First-principles data

With DFT (PBEsol), we obtain for Cu₂ZnGeSe₂Te₂ (space group No. 42) a ΔEf of -0.22 eV atom⁻¹.

Calculations on Ni5AlP (space group P4/mmm) with DFT (r2SCAN) yield a ΔEf of -0.41 eV atom⁻¹.

Calculations on Ca₃In₂Ge₄ (space group No. 12) with DFT (r2SCAN) yield a ΔEf of -0.50 eV atom⁻¹.

With PET-OMat-S (machine-learned potential), we obtain for MgB₇ (space group No. 74) a ΔEf of -0.13 eV atom⁻¹.

With r2SCAN+rVV10, we obtain for In₂GeSe₂ (space group No. 164) a ΔEf of -0.52 eV atom⁻¹.

With r2SCAN+U, we obtain for Li2FeP2O7 (space group P21) a ΔEf of -2.43 eV atom⁻¹.

Calculations on CsClF (space group No. 139) with r2SCAN+SOC (remark: doubtful: it includes the strain energy of another functional's geometry) yield a ΔEf of -2.01 eV atom⁻¹.

Calculations on CuGe₂Bi₃ (space group No. 44) with DFT (PBEsol) yield a ΔEf of 0.26 eV atom⁻¹.

With r2SCAN+rVV10, we obtain for Zr₃BrCl₇ (space group No. 156) a ΔEf of -2.04 eV atom⁻¹.

With DFT (r2SCAN), we obtain for Sr2RuO5 (space group Pnma) a ΔEf of -2.16 eV atom⁻¹.

With DFT (PBEsol), we obtain for BeOsGe (space group No. 107) a ΔEf of -0.23 eV atom⁻¹.

With r2SCAN+rVV10, we obtain for Tl₃Ba₂US₆ (space group No. 12) a ΔEf of -1.49 eV atom⁻¹.

Calculations on LiPd₄HgP (space group No. 123) with DFT (r2SCAN) yield a ΔEf of -0.48 eV atom⁻¹.

Calculations on Mg₆CdZnSe₈ (space group No. 123) with MACE-MPA-0 (machine-learned potential) yield a ΔEf of -1.04 eV atom⁻¹.

With MS-PBEl, we obtain for Mg₂Cu₃As (space group No. 166) a ΔEf of -0.20 eV atom⁻¹.

With DFT (r2SCAN), we obtain for V2Ni8As (space group C2/m) a ΔEf of -0.14 eV atom⁻¹.

With r2SCAN+rVV10, we obtain for CuAu₅Se₃ (space group No. 2) a ΔEf of -0.04 eV atom⁻¹.

With BEEF-vdW, we obtain for Rb2SiSb2 (space group Ibam) a ΔEf of -0.31 eV atom⁻¹.

Calculations on NbCo₃Si₄ (space group No. 146) with optB88-vdW (remark: doubtful: it includes the strain energy of another functional's geometry) yield a ΔEf of -0.26 eV atom⁻¹.

With optB88-vdW, we obtain for layered Cs₃Sb₂I₉ a ΔEf of -0.95 eV atom⁻¹.

Calculations on La₂Ni₄CuGe₃ (space group No. 115) with DFT (r2SCAN) yield a ΔEf of -0.59 eV atom⁻¹.

Calculations on Ni(NO₃)₂ (space group No. 2) with r2SCAN+U+rVV10 yield a ΔEf of -0.53 eV atom⁻¹. Experiment gives Ni(NO3)2 (phase not stated) a formation enthalpy of -101.5 kcal/mol (298 K).

With DFT (PBEsol), we obtain for Hf₃ZrC₄ (space group No. 221) a ΔEf of -0.97 eV atom⁻¹.

Calculations on K3Na3CaI8 (space group R-3m) with r2SCAN+rVV10 yield a ΔEf of -1.63 eV atom⁻¹.

With optPBE-vdW, we obtain for MnB₂ (space group No. 59) a ΔEf of -0.33 eV atom⁻¹. As measured, MnB2 (P6/mmm) has a formation enthalpy of -94.14 kJ/mol (298 K).

With DFT-LDA, we obtain for RbTlGeCl5Br (space group Imm2) (remark: doubtful: it includes the strain energy of another functional's geometry) a ΔEf of -1.29 eV atom⁻¹.

Calculations on Hf₂N (space group No. 141) with DFT (r2SCAN) yield a ΔEf of -1.32 eV atom⁻¹.

Calculations on Ag2SnP2 (space group P-3m1) with hybrid DFT (HSE06) (remark: doubtful: it includes the strain energy of another functional's geometry) yield a ΔEf of 0.18 eV atom⁻¹.

With RPA@r2SCAN, we obtain for AlPOSe₃ (space group No. 1) a ΔEf of -0.97 eV atom⁻¹.

Calculations on TeSe (space group No. 225) with hybrid DFT (HSE06) (remark: doubtful: it includes the strain energy of another functional's geometry) yield a ΔEf of 0.23 eV atom⁻¹.

Calculations on Pt₉In₂Ga (space group No. 123) with DFT (r2SCAN) yield a ΔEf of -0.44 eV atom⁻¹.

Calculations on LiBeN (space group No. 14) with vdW-DF3-opt2 yield a ΔEf of -0.97 eV atom⁻¹.